Computed values

glassy S₁₉Sb₄₉Te₃₂
functional: r2SCAN+rVV10
remark: a learned potential made the glass; its conductivities tend to be high
Cahill-Watson-Pohl minimum thermal conductivity at room temperature: 0.27 W/(m·K)
high-temperature amorphous limit of thermal conductivity (Cahill–Pohl): 0.27 W/(m·K)
longitudinal sound velocity v_l: 2.37 km s⁻¹
transverse speed of sound: 1.27 km s⁻¹